DFT results

When BaAm2S4 (space group Pnma) is calculated with r2SCAN+rVV10, the shortest Am–S bond length is 2.74 Å and the shortest Ba–S bond length is 3.19 Å.
We ran r2SCAN on hexagonal CaAl2O4 (at a temperature of 300 K) and found that its median phonon MFP for thermal transport is 19 nm, its median velocity of the phonons responsible for heat conduction is 3.1 km s⁻¹ and its median phonon scattering time for heat-carrying modes is 4.4 ps.
When Ta6AlGa (space group Amm2, #38) is calculated with LAK (remark: doubtful: it includes the strain energy of another functional's geometry), the enthalpy of formation is -0.18 eV atom⁻¹.
We ran r2SCAN on MnPd4Pt (space group P2/m) and found that its electronic density of states N(E_F) with SO coupling is 1.09 per eV per atom.
When Zn2VO4 (space group C2/m, #12) (at a temperature of 300 K) is calculated with r2SCAN+U, the lattice thermal conductivity along the a axis is 2.8 W m-1 K-1, the LTC along the b-axis is 6.9 W m-1 K-1 and the lattice thermal conductivity along the c axis is 3.7 W m-1 K-1.
When ZrCu4Si2 (space group P42/mnm, #136) is calculated with r2SCAN with the coupling to phonons, the Sommerfeld constant from r2SCAN with any spin-orbit coupling correction included is 6.53 mJ/(mol K²).
When La2Cu2Zn15 (space group R-3m) is calculated with r2SCAN, the avg. Bader vol. (La) is 22.2 Å³, the avg. Bader vol. (Cu) is 14.7 Å³ and the avg. Bader vol. (Zn) is 15.4 Å³.
When Sc4Rh2PtGa (space group R-3m) is calculated with r2SCAN, the L* (CIELAB colour) is 67, the color coordinate a* is 11, the CIELAB b* is 7 and the chroma C* is 13.
We ran r2SCAN on the (001) surface of ErAuAl (space group Pnma) (ending in Er over Au) and found that its scalar surface stress ½ Tr f (positive if tensile) is 2.1 N/m.
When PdCdIn4 (space group P4/mmm, #123) is calculated with PET-OMat-S (machine-learned potential), the incompressibility is 27 GPa.
We ran r2SCAN+U on Rb2UCl4F2 (space group C2/m, #12) and found that its occupation n_4p per Rb atom is 6.0, its occupied Rb 4p band center relative to the valence band maximum is -10.13 eV, its occupation n_6d per U atom is 1.4, its occupied U 6d band center relative to the valence band maximum is -4.13 eV, its occupation n_5f per U atom is 2.7 and its occupied U 5f band center relative to the valence band maximum is -1.06 eV.
We ran r2SCAN+rVV10 on amorphous Te-Sb-P (13 at.% Sb and 11 at.% P, balance Te) (remark: a learned potential made the glass) and found that its density ρ is 5.600 g/cm3, its Young's modulus of elasticity is 20.917 GPa, its average coordination number Z is 2.493, its average bond distance is 2.790 Å and its energy of formation is 0.093 eV atom⁻¹.
When C4H6S4 (space group P21/c, #14) is calculated with r2SCAN+rVV10, the elastic stiffness C46 is -4.2 GPa.
We ran HSE06 on the Zr-La pair (ZrAl–LaAl) in sapphire (Al2O3) and found that its E_bind (positive means attraction) for E_F at the VBM is -0.23 eV, its E_bind (positive means attraction) for E_F at midgap is 0.37 eV and its E_bind (positive means attraction) for neutral defects is 0.39 eV.
When La2CuFeO6 (space group P21/c, #14) is calculated with r2SCAN+U, the electron effective mass m* is 1.40 m0.
We ran HSE06 on Na2UPuBr8 (space group P2/m, #10) and found that its highest Pu on-site moment magnitude within atom-centered spheres is 4.79 μB and its highest U on-site moment magnitude within atom-centered spheres is 2.77 μB.
We ran r2SCAN on Mg4Au3Ge (space group P4/mmm, #123) and found that its electronic density of states N(E_F) with SO coupling is 0.28 per eV per atom.
We ran r2SCAN+D4 on V2O5 (space group P4/n, #85) and found that its exfoliation energy is 30.0 meV/Å².
When NaAs3O4Br2 (space group Amm2, #38) is calculated with r2SCAN, the computed direct gap E_g,dir is 1.904 eV.
When Hg4STe3 (space group P-43m, #215) ((001) in-plane biaxial strain of +1.5%) is calculated with PBEsol, the E_strain is 1.471 meV atom⁻¹ and the average of the two in-plane principal stresses (tension taken as positive) is 0.536 GPa.
We ran r2SCAN on Sc4Ru3Sn (space group R-3m, #166) and found that its L* (CIELAB colour) is 72, its color coordinate a* is 2, its CIELAB b* is 1 and its chroma C* is 2.
When Bi(0001) deposited on Hf3Al3C5(0001) is calculated with r2SCAN+rVV10, the work per unit area to separate the interface into two free surfaces is 1.31 J/m2, the minimum interfacial distance is 2.83 Å and the work function of Bi minus that of Hf3Al3C5 is 0.86 eV.
We ran r2SCAN+rVV10 on C10H10K2O8S2 (space group P21/c, #14) and found that its ratio of bulk to shear moduli (K/G) is 3.26, its speed of longitudinal sound waves is 3.99 km s⁻¹, its transverse speed of sound is 1.86 km s⁻¹, its mean sound speed is 2.10 km s⁻¹, its θ_Debye is 281 K and its amorphous limit of the lattice thermal conductivity is 0.87 W m-1 K-1.
When TlIn(SeO4)2 (space group C2/m) is calculated with r2SCAN, the zz component of the Tl electric-field-gradient tensor in its principal axis system is -7.80 ×10²¹ V/m², the EFG asymmetry (Tl) is 0.35, the zz component of the In electric-field-gradient tensor in its principal axis system is -1.64 ×10²¹ V/m², the EFG asymmetry (In) is 0.81, the magnitude of C_Q(In) is 30.6 MHz and the highest zero-field quadrupole resonance frequency of the In nuclei is 4.83 MHz.